DFT results

monoclinic Ti-Nb-Mo-Fe compound Ti4Nb3MoFe4 (P2/m, monoclinic); MACE-MPA-0 (machine-learned potential); unit-cell volume (12 atoms): 184.9 Å³
Au (Im-3m); r²SCAN+rVV10; cell volume V (2 atoms): 34.77 Å³
tetragonal Cu-Al compound Cu8Al (I4/mmm, tetragonal); rMS-RPBEl; cell volume (18 atoms): 212.7 Å³
trigonal indium zirconium nitride In5Zr8N11 (P-3m1, trigonal); DFT-r2SCAN; cell volume: 370.6 Å³; number of atoms in the cell: 24; volume per atom: 15.44 Å³
monoclinic calcium magnesium carbide CaMg3C6 (Pm, monoclinic); DFT-HSE06; volume of the conventional unit cell (10 atoms): 136.4 Å³; volume per atom: 13.64 Å³
orthorhombic hafnium selenide HfSe2 (Pca21, orthorhombic); PBEsol0; cell volume V (12 atoms): 266.2 Å³
tetragonal BCr (I41/amd, tetragonal); DFT-r2SCAN; unit cell volume (Z = 8): 131.7 Å³
monoclinic barium nitride BaN2 (C2/c, monoclinic); DFT-PBEsol; volume of the unit cell: 213.0 Å³; number of formula units Z: 4
rhombohedral cadmium mercury zinc telluride Cd2Hg2ZnTe5 (R3m, rhombohedral); r²SCAN+D3(BJ)-ATM+SOC; unit-cell volume (hexagonal axes): 1001 Å³; number of formula units Z: 3
rock-salt MgS (Fm-3m); MACE-MPA-0 (machine-learned potential); volume of the unit cell: 141.8 Å³; number of atoms in the cell: 8
triclinic C8H12O4 (P-1, triclinic); HSE06+D3; unit cell volume (Z = 1): 191.9 Å³
rock-salt RbCl (Fm-3m); DFT-PBEsol; unit cell volume (8 atoms): 279.8 Å³
orthorhombic palladium phosphide Pd3P (Pnma, orthorhombic); DFT-PBEsol; unit cell volume: 228.2 Å³; number of atoms in the cell: 16
Ti4CSb2 (I4/mmm); r²SCAN+SOC; unit cell volume (14 atoms): 242.2 Å³
tetragonal iron germanide FeGe2 (I4/mcm, tetragonal); DFT (LDA); unit-cell volume: 160.3 Å³; number of atoms in the cell: 12
monoclinic zinc titanium molybdenum oxide Zn3Ti4Mo3O20 (P2/c, monoclinic); r²SCANh; volume of the unit cell (Z = 2): 633.0 Å³; volume per atom: 10.55 Å³
InAl2NP2 (I-4m2); DFT-r2SCAN; cell volume V: 213.3 Å³; number of atoms in the cell: 12
orthorhombic LaPS (Pnma, orthorhombic); DFT-r2SCAN; unit cell volume: 559.1 Å³; number of formula units Z: 8
rhombohedral Fe-Be-Ga compound Fe2Be3Ga (R-3m, rhombohedral); DFT-r2SCAN; unit cell volume (hexagonal axes, Z = 3): 180.4 Å³
orthorhombic nickel iridium antimonide NiIrSb2 (Pnnm, orthorhombic); DFT-r2SCAN; cell volume: 147.4 Å³; number of atoms in the cell: 8
hexagonal GeHf2KTe2 (P63/mmc, hexagonal); r²SCAN+rVV10; conventional cell volume (12 atoms): 316.8 Å³; volume per atom: 26.40 Å³
monoclinic GeO6Si2 (C2, monoclinic); MS2; unit-cell volume: 234.2 Å³; number of formula units Z: 2
ZrV2N3 (P4/mmm); DFT-PBEsol; conventional cell volume: 117.4 Å³; number of formula units Z: 2
ScSbSeTe2 (C2/m); BEEF-vdW; volume of the unit cell: 645.7 Å³; number of formula units Z: 4